Computed values

Calculations on Ge2Sn (I4/mmm) with optB88-vdW yield a unit cell volume (6 atoms) of 145.4 Å³.